We ran r2SCAN on TaV5W4 [P4/mmm] and found that its absorptive part ε2 of the interband dielectric function averaged from 800 to 2500 nm is 28.

When Eu2Ta2O7 [Cmcm] is calculated with r2SCAN, the absorptive part ε2 of the interband dielectric function averaged from 800 to 2500 nm is 4.6.